Simulation summary

Within r2SCAN meta-GGA, MoLi$_{6}$N$_{4}$ (space group No. 137) is found to have a magnetic moment of 0.00 μB per formula unit.
ZnLa (space group No. 63) was studied in r2SCAN meta-GGA, where its magnetic moment equals 0.3 μB per formula unit.
Within r²SCAN+U+rVV10, Re$_{2}$VO$_{9}$ (space group No. 36) is found to have a magnetic moment of 0.00 μB per formula unit.
V$_{2}$MgO$_{6}$ (space group No. 5) was studied in r²SCAN+U, where its magnetic moment equals 0.00 μB per formula unit.